Simulation summary

When In7Ga16SbN24 [Pm] is calculated with HSE06, the unit-cell volume (Z = 1) is 609.1 Å³. When LaSeS [No. 8] is calculated with r2SCAN, the unit cell volume is 338.3 Å³ and the number of atoms in the cell is 12. We ran PBEsol on ZnCa<sub>2</sub>Sr [No. 123] and found that its volume of the unit cell is 136.7 Å³, its number of atoms in the cell is 4 and its volume per atom is 34.17 Å³. When PtNa<sub>2</sub> [No. 194] is calculated with PBEsol, the cell volume V (Z = 2) is 123.4 Å³. We ran r2SCAN on Zn<sub>3</sub>CdS<sub>3</sub>Se [No. 156] and found that its volume of the unit cell (8 atoms) is 174.0 Å³ and its volume per atom is 21.75 Å³. When TaFeMn<sub>2</sub>O<sub>6</sub> [No. 146] is calculated with r2SCAN, the volume of the conventional unit cell (hexagonal axes) is 333.6 Å³ and the number of formula units Z is 3. When Bi<sub>3</sub>Li<sub>12</sub>Sb [No. 221] is calculated with r2SCAN, the volume of the unit cell (Z = 1) is 292.9 Å³. When CuAgP [F-43m] is calculated with PBEsol, the unit cell volume is 187.0 Å³ and the number of atoms in the cell is 12. We ran MACE-MPA-0 (machine-learned potential) on Co<sub>2</sub>LiO<sub>3</sub> [No. 15] and found that its unit cell volume is 443.1 Å³ and its number of formula units Z is 8. When lead platinum oxide (PbPtO4) [P2/m, No. 10] is calculated with r2SCAN, the cell volume (Z = 1) is 74.52 Å³ and the volume per atom is 12.42 Å³. When MgNaRb<sub>2</sub>F<sub>6</sub> [No. 225] is calculated with PET-MAD-S 1.6 (machine-learned potential), the unit-cell volume (Z = 4) is 603.8 Å³. When AuTi<sub>2</sub>C [No. 194] is calculated with r²SCAN+SOC, the volume of the conventional unit cell is 110.3 Å³ and the number of formula units Z is 2. We ran PBEsol on Cu<sub>4</sub>NiRh [No. 123] and found that its volume of the unit cell is 69.49 Å³, its number of formula units Z is 1 and its volume per atom is 11.58 Å³. We ran r²SCAN+rVV10 on ThPtTe [No. 129] and found that its unit cell volume is 156.5 Å³ and its number of formula units Z is 2. When Ni<sub>4</sub>CaO<sub>6</sub> [No. 63] is calculated with r²SCAN+U, the unit cell volume (44 atoms) is 432.5 Å³. When Pt<sub>2</sub>Cs<sub>3</sub>Ge<sub>2</sub>Br [No. 216] is calculated with r²SCAN+rVV10, the volume of the unit cell (64 atoms) is 3243 Å³. When CuAg<sub>2</sub>SbS<sub>4</sub> [No. 121] is calculated with HSE06, the volume of the conventional unit cell is 364.5 Å³ and the number of formula units Z is 2. We ran r2SCAN on V3ZnCu [I4mm] and found that its unit-cell volume (Z = 2) is 130.0 Å³ and its volume per atom is 13.00 Å³. We ran N12 on Ru<sub>2</sub>TaMg [No. 225] and found that its cell volume (Z = 4) is 237.5 Å³. We ran LDA on SrCd2Al3 [P6/mmm] and found that its volume of the conventional unit cell is 126.9 Å³, its number of formula units Z is 1 and its volume per atom is 21.15 Å³. We ran PBE+D3(BJ) on Nb2Se3Te [P3m1] and found that its cell volume V is 267.9 Å³ and its number of atoms in the cell is 12. When Pt<sub>6</sub>PdFe<sub>2</sub> [No. 12] is calculated with EAM (force field), the volume of the unit cell (18 atoms) is 252.0 Å³. We ran PBEsol on MoAlNb<sub>2</sub> [No. 225] and found that its unit cell volume is 262.6 Å³ and its number of formula units Z is 4. When VScLa<sub>2</sub> [No. 25] is calculated with LDA, the unit cell volume is 97.16 Å³, the number of formula units Z is 1 and the volume per atom is 24.29 Å³.